Calculated properties

Crystal  Symmetry  Case  Theory  Longest distance from Ga to its first shell of neighbours [Å]  Mean transverse strain [%]
GaAlSc$_6$O$_2$  #69  -0.5% [010] uniaxial strain  r2SCAN meta-GGA  3.288  0.135